Calculated properties

When SiTeSe glass (atomic ratio Si:Te:Se = 34:29:37) is calculated with r2SCAN+rVV10 (remark: a learned potential made the glass), the phonon heat capacity Cv(500 K) in the harmonic approximation is 0.316 kJ/(kg K) and the phonon heat capacity Cv(600 K) in the harmonic approximation is 0.320 kJ/(kg K). We ran r2SCAN+rVV10 on Te–O–W–Zr glass (21.6 at.% Te, 69.2 at.% O, 7.7 at.% W and 1.5 at.% Zr) (remark: a learned potential made the glass) and found that its phonon heat capacity Cv(500 K) in the harmonic approximation is 0.411 kJ/(kg K) and its phonon heat capacity Cv(600 K) in the harmonic approximation is 0.424 kJ/(kg K).